First-principles data

Within r2SCAN, F on O's site next to F on O's site in HfZrO4 (Pc) (an ordered alloy) is found to have an E<sub>bind</sub> ((F<sub>O</sub>-F<sub>O</sub>)<sup>2+</sup> formed from F<sub>O</sub><sup>1+</sup> + F<sub>O</sub><sup>1+</sup>, positive means attraction) of -0.16 eV. NiPdIn<sub>4</sub> (I4/mcm) was studied in r2SCAN, where its V<sub>zz</sub> at the Ni nucleus equals -0.76 ×10²¹ V/m², its EFG asymmetry parameter η at the Ni site equals 0.00, its magnitude of e²qQ/h at the Ni site equals 2.97 MHz, its frequency of the uppermost Ni NQR line equals 1.48 MHz, its V<sub>zz</sub> at the Pd nucleus equals -3.09 ×10²¹ V/m² and its EFG asymmetry parameter η at the Pd site equals 0.00. SrRh2InSi (P4/nmm) was studied in r2SCAN, where its modulus of rigidity equals 44.9 GPa, its E-modulus equals 119 GPa, its Poisson's ratio (μ) equals 0.33, its density equals 7.46 g/cm3, its bulk modulus equals 115 GPa and its Ranganathan–Ostoja-Starzewski anisotropy index equals 0.11. Within BEEF-vdW, tetragonal CsPb2Br5 (I4/mcm) is found to have an elastic constant C<sub>33</sub> of 14.0 GPa, an elastic constant C<sub>44</sub> of 6.9 GPa and an elastic constant C<sub>66</sub> of 12.7 GPa. Within r2SCAN, Sc<sub>2</sub>Au<sub>4</sub>ZnIn (R-3m) is found to have a calculated SOC-corrected band gap of 0.00 eV. the Ti<sub>2</sub>Fe<sub>4</sub>SnSi (2 1 1) surface (P4/mmm) was studied in r2SCAN (remark: may be polar), where its surface energy per unit area equals 2.22 J/m^2. Fm-3m NaI(110) on P63/mmc MoSe2(0001) was studied in r²SCAN+rVV10 with HSE06 band edges, where its valence band offset E<sub>v</sub>(NaI) − E<sub>v</sub>(MoSe<sub>2</sub>) equals -0.594 eV and its conduction band offset E<sub>c</sub>(NaI) − E<sub>c</sub>(MoSe<sub>2</sub>) equals 2.47 eV. Ba<sub>2</sub>Al<sub>2</sub>Si<sub>3</sub> (C2/m) was studied in r2SCAN, where its reflectivity for light of wavelength 450 nm equals 44 %, its reflectivity for light of wavelength 550 nm equals 41 %, its reflectivity for light of wavelength 633 nm equals 43 % and its reflectivity for light of wavelength 650 nm equals 43 %. Within r2SCAN, Ta<sub>3</sub>GeC (Cmcm) (remark: metallic, and in good metals electrons carry most of the heat) is found to have a bulk/shear modulus ratio of 2.02, a longitudinal wave speed c<sub>L</sub> of 5.31 km/s, a transverse sound velocity of 2.90 km/s, a mean sound velocity v<sub>m</sub> of 3.23 km/s, a θ<sub>D</sub> of 394 K and a minimum lattice thermal conductivity κ<sub>min</sub> of 1.0 W/m·K. Zr<sub>4</sub>Ga<sub>3</sub>Si<sub>5</sub> (Cm) was studied in r²SCAN+SOC, where its calculated E<sub>gap</sub> equals 0.00 eV. ScTiAs (P4/nmm) was studied in r2SCAN, where its modulus of rigidity equals 69.0 GPa, its E-modulus equals 173 GPa, its Poisson's ratio (μ) equals 0.25, its density equals 5.20 g/cm3, its bulk modulus equals 115 GPa and its Ranganathan–Ostoja-Starzewski anisotropy index equals 0.58. Y<sub>5</sub>Ni<sub>2</sub>Ge (I4/mcm) was studied in r2SCAN, where its optical absorption per unit volume of a small spherical particle in water between 400 and 700 nm equals 19 μm²/μm³ and its optical absorption per unit volume of a small spherical particle in water between 700 and 1350 nm equals 5.8 μm²/μm³. Within r²SCAN+rVV10, Ag4Te2SeS5 (Amm2) is found to have a single-crystal elastic constant C44 of 9.5 GPa, a single-crystal elastic constant C55 of 6.7 GPa and a single-crystal elastic constant C66 of 0.1 GPa. Within HSE06+D3, Bi<sub>3</sub>S<sub>3</sub>O<sub>2</sub> (I4/mmm) is found to have a calculated E<sub>gap</sub> of 0.82 eV. Within r2SCAN, MgSn(CO<sub>3</sub>)<sub>2</sub> (R-3) is found to have a bulk modulus of 86.0 GPa. Nb2Ni3Si (P63/mmc) was studied in r²SCAN + SOC, where its m<sub>orb</sub>(Nb) for M ∥ c equals -0.009 μB, its m<sub>orb</sub>(Ni) for M ∥ c equals 0.031 μB and its orbital moment μ<sub>L</sub> of Ni for spins parallel to the a axis equals 0.027 μB.